{"compound": "NbReS2Te2", "space_group": "#187", "method": "PBE+D3(BJ)", "unit cell volume (Z = 1) [Å³]": 126.4, "volume per atom [Å³]": 21.07}
{"compound": "indium selenide bromide (InSeBr)", "space_group": "#14", "method": "HSE06+D3", "cell volume [Å³]": 326.9, "number of formula units Z": 4}
{"compound": "tetragonal SZO", "method": "DFT-r2SCAN", "volume of the unit cell [Å³]": 278.4, "number of formula units Z": 4, "volume per atom [Å³]": 13.92}
{"compound": "Sn3Ge2", "space_group": "Imm2", "method": "AM05", "cell volume V [Å³]": 604.4, "number of formula units Z": 4}
{"compound": "Fe12As5", "space_group": "#155", "method": "DFT-r2SCAN", "volume of the unit cell (hexagonal axes) [Å³]": 663.5, "number of formula units Z": 3}
{"compound": "Rb3Au3Sb2", "space_group": "#166", "method": "PET-MAD-S 1.6 (machine-learned potential)", "unit cell volume (hexagonal axes) [Å³]": 796.1, "number of formula units Z": 3, "volume per atom [Å³]": 33.17}
{"compound": "Hf2ZrTiPt4S16", "space_group": "#12", "method": "rev-vdW-DF2", "unit cell volume [Å³]": 962.7, "number of formula units Z": 2, "volume per atom [Å³]": 20.06}
{"compound": "HfV", "space_group": "#187", "method": "DFT-PBEsol", "unit cell volume (Z = 1) [Å³]": 35.73}
{"compound": "Nb4GeC3", "space_group": "#194", "method": "DFT-r2SCAN", "unit cell volume [Å³]": 205.1, "number of atoms in the cell": 16, "volume per atom [Å³]": 12.82}
{"compound": "WMoSe4", "space_group": "#187", "method": "optB88-vdW", "volume of the conventional unit cell [Å³]": 128.5, "number of formula units Z": 1}
{"compound": "LaNiAl2", "space_group": "#63", "method": "r2SCAN+rVV10", "conventional cell volume (16 atoms) [Å³]": 314.7}
{"compound": "InTeI", "space_group": "P21/c", "method": "rev-vdW-DF2", "unit-cell volume (Z = 4) [Å³]": 467.0, "volume per atom [Å³]": 38.92}